Computed values

* O<sub>13</sub>P<sub>3</sub>Ti<sub>3</sub> [P2<sub>1</sub>/m]: r2SCAN meta-GGA net moment per formula unit 0.00 μB
* AgF<sub>6</sub>Ta [R-3]: r²SCAN+U net moment per formula unit 0.00 μB
* cubic B1 F6 K1 Rb2 [Fm-3m]: HSE06 hybrid DFT net moment per formula unit 0.00 μB
* K2LiCuF6 [Fm-3m]: HSE06 hybrid DFT net moment per formula unit 0.00 μB
* HfSb<sub>2</sub>Ti<sub>3</sub> [Pmc2<sub>1</sub>]: r2SCAN meta-GGA net moment per formula unit 0.00 μB
* SmZn<sub>5</sub> [P6/mmm]: GGA-PBEsol (remark: other calculations of this phase find no net moment) net moment per formula unit 5.83 μB
* CoMnSi [I4mm]: GGA-PBEsol (remark: another spin order may be lower) net moment per formula unit 2.20 μB
* Ti2V3N5 [P-6m2]: DFT-LDA net moment per formula unit 0.00 μB
* F<sub>3</sub>O<sub>4</sub>Pt<sub>3</sub>V [R3]: PBE+U net moment per formula unit 0.00 μB
* NiO [Fm-3m]: AM05 (remark: not the ground state) net moment per formula unit 0.19 μB
* Hf<sub>4</sub>Se [P2/c]: r2SCAN meta-GGA net moment per formula unit 0.00 μB
* Br<sub>6</sub>Cs<sub>2</sub>RbY [Fm-3m]: r²SCAN+rVV10 net moment per formula unit 0.00 μB
* Zr2Ir [I4/mmm]: GGA-PBE net moment per formula unit 0.00 μB
* Cl<sub>2</sub>Ni [P6<sub>3</sub>mc]: r²SCAN+U (remark: the magnetic order is undecided) net moment per formula unit 0.00 μB
* Ba<sub>2</sub>NiO<sub>6</sub>Te [Fm-3m]: HSEsol (remark: not the ground state) net moment per formula unit 2.0 μB
* Co2Ag3Al [P2/m]: DFT-LDA (remark: another spin order may be lower) net moment per formula unit 1.35 μB
* HoPo [I4/mmm]: DFT-LDA net moment per formula unit 0.00 μB
* EuIn<sub>7</sub>K<sub>2</sub> [Cmcm]: PBE+U net moment per formula unit 0.00 μB
* TiTaTc [I4mm]: r²SCAN+rVV10 net moment per formula unit 0.00 μB
* B<sub>4</sub>CrFe<sub>2</sub>Mg [Pmmm]: rVV10 (remark: other calculations of this phase find no net moment) net moment per formula unit 2.21 μB
* BaBiO<sub>6</sub>PbTa [R3]: r2SCAN meta-GGA net moment per formula unit 0.00 μB
* marcasite-type NiSb<sub>2</sub>: GGA-PBE net moment per formula unit 0.00 μB
* Pt2ScInTe5 [P-3m1]: r²SCAN+rVV10 net moment per formula unit 0.00 μB
* Li<sub>5</sub>Se<sub>49</sub>Ta<sub>24</sub> [P3m1]: r²SCAN+rVV10 net moment per formula unit 0.00 μB